Calculated properties

We ran r²SCAN+rVV10 on Lu2Te3 [Fddd] and found that its net moment per formula unit is 0.00 μB.
We ran r²SCAN+U on UHgF6 [No. 84] (remark: the magnetic order is undecided) and found that its total magnetic moment is 2.0 μB/formula unit.
We ran r2SCAN on delafossite CuFeO2 [R-3m] (remark: in its own antiferromagnetic order) and found that its magnetic moment is 0.00 μB per formula unit.
We ran r2SCAN on FeLa2As4 [No. 42] and found that its total magnetic moment per formula unit is 0.00 μB.
When Ni6FeMn [No. 123] is calculated with r2SCAN, the total spin moment is 10.53 μB per formula unit.
We ran r2SCAN on Hf2S [No. 164] and found that its total spin moment is 0.00 μB/formula unit.
We ran r2SCAN on Fe4Pt9Au3 [P4/mmm] and found that its total magnetization is 0.00 μB per formula unit.
We ran r²SCAN+rVV10 on Ga2MgSiAs4 [No. 121] and found that its magnetic moment is 0.00 μB per formula unit.
We ran r2SCAN on Tc2U [No. 63] and found that its net moment is 1.67 μB/formula unit.
When Ge32PSe31 [No. 221] is calculated with r2SCAN, the net moment per formula unit is 0.00 μB.
When Mo2CF2 [No. 164] is calculated with vdW-DF-cx, the magnetic moment per formula unit is 0.00 μB.
We ran r2SCAN on BaFe2OS2 [Pmmn] and found that its total magnetization is 0.00 μB per formula unit.
We ran r²SCAN+rVV10 on Sc3CsO2N2 [No. 11] and found that its magnetic moment is 0.00 μB per formula unit.
When AlWO4 [Immm] is calculated with r2SCAN, the total spin moment is 0.00 μB per formula unit.
When AcK3O3 [No. 221] is calculated with r2SCAN, the net moment per formula unit is 0.00 μB.
When Pt9NiMn2 [No. 164] is calculated with MGGAC (remark: another spin order may be lower), the total spin moment per formula unit is 11.20 μB.